Simulation summary

compound & space group & theory & result \\
\hline
Li(H2SeO3)(HSeO3) & Pc & r²SCAN & electron Frohlich coupling 4.82; electron polaron binding 361 meV; electron polaron mass 10 m_e; hole Frohlich coupling 5.00; hole polaron binding 372 meV; hole polaron mass 13 m_e \\
barium orthogermanate & Pnma & r²SCAN & electron Frohlich coupling 3.14; electron polaron binding 142 meV; electron polaron mass 1.0 m_e; hole Frohlich coupling 5.98; mean longitudinal polar phonon 43 meV \\
Ca2V2O7 & C2/m & r²SCAN & electron Frohlich coupling 4.73; electron polaron binding 337 meV; mean longitudinal polar phonon 67 meV \\
zirconium tungstate & Pmn2_1 & r²SCAN & electron Frohlich coupling 2.94; electron polaron binding 200 meV; electron polaron mass 1.6 m_e; hole Frohlich coupling 6.12; mean longitudinal polar phonon 66 meV \\
Na2SeO3 & P21/c & r²SCAN & electron Frohlich coupling 4.70; electron polaron binding 232 meV; hole Frohlich coupling 5.70; mean longitudinal polar phonon 46 meV \\
PtSnS & Pca2_1 & r²SCAN & electron Frohlich coupling 0.183; electron polaron binding 4.3 meV; electron polaron mass 0.23 m_e; mean longitudinal polar phonon 24 meV \\
AgAuF6 & R-3 & r²SCAN & electron Frohlich coupling 0.403; electron polaron binding 12 meV; electron polaron mass 1.3 m_e; mean longitudinal polar phonon 30 meV \\
Ca5Si2N6 & C2/m & r²SCAN & electron Frohlich coupling 3.22; electron polaron binding 174 meV; hole Frohlich coupling 3.55; hole polaron binding 191 meV; hole polaron mass 3.6 m_e; mean longitudinal polar phonon 51 meV \\